Y6SbTe3S2 (C2/m) by r2SCAN+rVV10 (remark: metallic, and in good metals electrons carry most of the heat) -> bulk/shear modulus ratio 1.82, longitudinal speed of sound 4.71 km s⁻¹, shear sound velocity 2.65 km s⁻¹, average sound velocity 2.95 km s⁻¹, ΘD 295 K, minimum lattice thermal conductivity κ_min 0.63 W m-1 K-1
Sc6CuIn2 (P-62m) by r2SCAN meta-GGA (remark: metallic, and in good metals electrons carry most of the heat) -> bulk/shear modulus ratio 1.64, longitudinal speed of sound 5.28 km s⁻¹, shear sound velocity 3.06 km s⁻¹, average sound velocity 3.40 km s⁻¹, ΘD 359 K, minimum lattice thermal conductivity κ_min 0.80 W m-1 K-1
Co2ZnB (C2/m) by r2SCAN meta-GGA (remark: metallic, and in good metals electrons carry most of the heat) -> bulk/shear modulus ratio 1.99, longitudinal speed of sound 6.25 km s⁻¹, shear sound velocity 3.43 km s⁻¹, average sound velocity 3.82 km s⁻¹, ΘD 530 K, minimum lattice thermal conductivity κ_min 1.6 W m-1 K-1
LaYAgGa (F-43m) by r2SCAN meta-GGA (remark: metallic, and in good metals electrons carry most of the heat) -> bulk/shear modulus ratio 2.48, longitudinal speed of sound 3.83 km s⁻¹, shear sound velocity 1.96 km s⁻¹, average sound velocity 2.20 km s⁻¹, ΘD 222 K, minimum lattice thermal conductivity κ_min 0.50 W m-1 K-1
LaMgZn2Al (I-4m2, no. 119) by r2SCAN meta-GGA (remark: metallic, and in good metals electrons carry most of the heat) -> bulk/shear modulus ratio 1.45, longitudinal speed of sound 5.03 km s⁻¹, shear sound velocity 3.02 km s⁻¹, average sound velocity 3.34 km s⁻¹, ΘD 359 K, minimum lattice thermal conductivity κ_min 0.80 W m-1 K-1
Zr3NbRu4 (Pmmm, no. 47) by r2SCAN meta-GGA (remark: metallic, and in good metals electrons carry most of the heat) -> bulk/shear modulus ratio 2.57, longitudinal speed of sound 5.73 km s⁻¹, shear sound velocity 2.90 km s⁻¹, average sound velocity 3.25 km s⁻¹, ΘD 377 K, minimum lattice thermal conductivity κ_min 0.98 W m-1 K-1
Zn2In2Se5 (R3m, no. 160) by r2SCAN+rVV10 -> bulk/shear modulus ratio 2.62, longitudinal speed of sound 3.76 km s⁻¹, shear sound velocity 1.89 km s⁻¹, average sound velocity 2.12 km s⁻¹, ΘD 216 K, minimum lattice thermal conductivity κ_min 0.49 W m-1 K-1
LaMnAl4 (Pmma) by r2SCAN meta-GGA (remark: metallic, and in good metals electrons carry most of the heat) -> bulk/shear modulus ratio 1.25, longitudinal speed of sound 5.82 km s⁻¹, shear sound velocity 3.62 km s⁻¹, average sound velocity 3.99 km s⁻¹, ΘD 446 K, minimum lattice thermal conductivity κ_min 1.0 W m-1 K-1
Sc2FeGe2 (Pbam, no. 55) by r2SCAN meta-GGA (remark: metallic, and in good metals electrons carry most of the heat) -> bulk/shear modulus ratio 1.46, longitudinal speed of sound 5.87 km s⁻¹, shear sound velocity 3.52 km s⁻¹, average sound velocity 3.89 km s⁻¹, ΘD 447 K, minimum lattice thermal conductivity κ_min 1.1 W m-1 K-1
Na4U3NpN8 (R-3m, no. 166) by r2SCAN meta-GGA -> bulk/shear modulus ratio 1.96, longitudinal speed of sound 4.54 km s⁻¹, shear sound velocity 2.50 km s⁻¹, average sound velocity 2.79 km s⁻¹, ΘD 337 K, minimum lattice thermal conductivity κ_min 0.87 W m-1 K-1
Ba2PtAuAs2 (P-6m2, no. 187) by r2SCAN+rVV10 (remark: metallic, and in good metals electrons carry most of the heat) -> bulk/shear modulus ratio 2.03, longitudinal speed of sound 3.66 km s⁻¹, shear sound velocity 2.00 km s⁻¹, average sound velocity 2.23 km s⁻¹, ΘD 223 K, minimum lattice thermal conductivity κ_min 0.48 W m-1 K-1
Mg2AgGaAl (P21/m, no. 11) by r2SCAN meta-GGA (remark: metallic, and in good metals electrons carry most of the heat) -> bulk/shear modulus ratio 3.45, longitudinal speed of sound 4.42 km s⁻¹, shear sound velocity 2.02 km s⁻¹, average sound velocity 2.28 km s⁻¹, ΘD 255 K, minimum lattice thermal conductivity κ_min 0.66 W m-1 K-1
HgBeSe2 (P-4m2, no. 115) by r2SCAN meta-GGA -> bulk/shear modulus ratio 2.38, longitudinal speed of sound 3.81 km s⁻¹, shear sound velocity 1.98 km s⁻¹, average sound velocity 2.21 km s⁻¹, ΘD 233 K, minimum lattice thermal conductivity κ_min 0.54 W m-1 K-1
Ca3MgMnO6 (R-3c) by r2SCAN+U -> bulk/shear modulus ratio 1.60, longitudinal speed of sound 7.94 km s⁻¹, shear sound velocity 4.63 km s⁻¹, average sound velocity 5.14 km s⁻¹, ΘD 678 K, minimum lattice thermal conductivity κ_min 1.9 W m-1 K-1
Ba3Te2F2 (C2/m, no. 12) by r2SCAN+rVV10 -> bulk/shear modulus ratio 2.28, longitudinal speed of sound 3.40 km s⁻¹, shear sound velocity 1.79 km s⁻¹, average sound velocity 2.00 km s⁻¹, ΘD 189 K, minimum lattice thermal conductivity κ_min 0.39 W m-1 K-1
Pd4Zn3Al2 (C2/m, no. 12) by r2SCAN meta-GGA (remark: metallic, and in good metals electrons carry most of the heat) -> bulk/shear modulus ratio 2.91, longitudinal speed of sound 5.01 km s⁻¹, shear sound velocity 2.43 km s⁻¹, average sound velocity 2.73 km s⁻¹, ΘD 337 K, minimum lattice thermal conductivity κ_min 0.94 W m-1 K-1
Bi2SbSe3 (P-3m1, no. 164) by r2SCAN+rVV10 (remark: metallic, and in good metals electrons carry most of the heat) -> bulk/shear modulus ratio 1.70, longitudinal speed of sound 2.91 km s⁻¹, shear sound velocity 1.67 km s⁻¹, average sound velocity 1.86 km s⁻¹, ΘD 179 K, minimum lattice thermal conductivity κ_min 0.36 W m-1 K-1
Ba2ScMoO6 (I4/mmm) by r2SCAN+U -> bulk/shear modulus ratio 1.77, longitudinal speed of sound 6.71 km s⁻¹, shear sound velocity 3.81 km s⁻¹, average sound velocity 4.24 km s⁻¹, ΘD 526 K, minimum lattice thermal conductivity κ_min 1.4 W m-1 K-1
Sr3MnTi2O9 (P-3m1, no. 164) by r2SCAN+U -> bulk/shear modulus ratio 1.52, longitudinal speed of sound 8.15 km s⁻¹, shear sound velocity 4.83 km s⁻¹, average sound velocity 5.34 km s⁻¹, ΘD 703 K, minimum lattice thermal conductivity κ_min 1.9 W m-1 K-1
α-AuSe (C2/m) by r2SCAN+rVV10 (remark: metallic, and in good metals electrons carry most of the heat) -> bulk/shear modulus ratio 2.53, longitudinal speed of sound 2.43 km s⁻¹, shear sound velocity 1.23 km s⁻¹, average sound velocity 1.38 km s⁻¹, ΘD 144 K, minimum lattice thermal conductivity κ_min 0.33 W m-1 K-1
Sc5PdAl4 (P4/mmm) by r2SCAN meta-GGA (remark: metallic, and in good metals electrons carry most of the heat) -> bulk/shear modulus ratio 1.96, longitudinal speed of sound 6.20 km s⁻¹, shear sound velocity 3.42 km s⁻¹, average sound velocity 3.81 km s⁻¹, ΘD 425 K, minimum lattice thermal conductivity κ_min 1.0 W m-1 K-1
TbFe2Ge2 (I4/mmm, no. 139) by r2SCAN meta-GGA (remark: metallic, and in good metals electrons carry most of the heat) -> bulk/shear modulus ratio 1.97, longitudinal speed of sound 4.82 km s⁻¹, shear sound velocity 2.65 km s⁻¹, average sound velocity 2.96 km s⁻¹, ΘD 344 K, minimum lattice thermal conductivity κ_min 0.86 W m-1 K-1
Na17Ba14CaN6 (P-1) by r2SCAN meta-GGA (remark: metallic, and in good metals electrons carry most of the heat) -> bulk/shear modulus ratio 2.24, longitudinal speed of sound 2.32 km s⁻¹, shear sound velocity 1.23 km s⁻¹, average sound velocity 1.37 km s⁻¹, ΘD 118 K, minimum lattice thermal conductivity κ_min 0.22 W m-1 K-1
Ba3YInS6 (R-3c, no. 167) by r2SCAN+rVV10 -> bulk/shear modulus ratio 1.76, longitudinal speed of sound 4.57 km s⁻¹, shear sound velocity 2.60 km s⁻¹, average sound velocity 2.89 km s⁻¹, ΘD 288 K, minimum lattice thermal conductivity κ_min 0.61 W m-1 K-1
BaP8 (P-1, no. 2) by r2SCAN meta-GGA -> bulk/shear modulus ratio 1.45, longitudinal speed of sound 5.02 km s⁻¹, shear sound velocity 3.01 km s⁻¹, average sound velocity 3.33 km s⁻¹, ΘD 351 K, minimum lattice thermal conductivity κ_min 0.77 W m-1 K-1
CaAgP (Pnma, no. 62) by r2SCAN meta-GGA -> bulk/shear modulus ratio 1.67, longitudinal speed of sound 5.14 km s⁻¹, shear sound velocity 2.97 km s⁻¹, average sound velocity 3.30 km s⁻¹, ΘD 362 K, minimum lattice thermal conductivity κ_min 0.84 W m-1 K-1
Sr4GaTaO8 (Cmmm, no. 65) by r2SCAN meta-GGA -> bulk/shear modulus ratio 1.84, longitudinal speed of sound 6.09 km s⁻¹, shear sound velocity 3.42 km s⁻¹, average sound velocity 3.80 km s⁻¹, ΘD 470 K, minimum lattice thermal conductivity κ_min 1.2 W m-1 K-1
La4RuIn12 (Im-3m, no. 229) by r2SCAN meta-GGA (remark: metallic, and in good metals electrons carry most of the heat) -> bulk/shear modulus ratio 1.86, longitudinal speed of sound 3.79 km s⁻¹, shear sound velocity 2.12 km s⁻¹, average sound velocity 2.36 km s⁻¹, ΘD 237 K, minimum lattice thermal conductivity κ_min 0.51 W m-1 K-1
MoPt2Ag (P4/mmm, no. 123) by r2SCAN meta-GGA (remark: metallic, and in good metals electrons carry most of the heat) -> bulk/shear modulus ratio 2.40, longitudinal speed of sound 4.51 km s⁻¹, shear sound velocity 2.33 km s⁻¹, average sound velocity 2.61 km s⁻¹, ΘD 311 K, minimum lattice thermal conductivity κ_min 0.82 W m-1 K-1
Au2NbVS4 (P-6m2, no. 187) by r2SCAN meta-GGA -> bulk/shear modulus ratio 2.01, longitudinal speed of sound 4.62 km s⁻¹, shear sound velocity 2.53 km s⁻¹, average sound velocity 2.82 km s⁻¹, ΘD 319 K, minimum lattice thermal conductivity κ_min 0.78 W m-1 K-1
Mg2(O2)F5 (Cmmm, no. 65) by r2SCAN meta-GGA -> bulk/shear modulus ratio 2.74, longitudinal speed of sound 6.39 km s⁻¹, shear sound velocity 3.16 km s⁻¹, average sound velocity 3.55 km s⁻¹, ΘD 476 K, minimum lattice thermal conductivity κ_min 1.4 W m-1 K-1
Li2UBr6 (C2/m, no. 12) by r2SCAN+U -> bulk/shear modulus ratio 1.52, longitudinal speed of sound 2.28 km s⁻¹, shear sound velocity 1.35 km s⁻¹, average sound velocity 1.50 km s⁻¹, ΘD 143 K, minimum lattice thermal conductivity κ_min 0.29 W m-1 K-1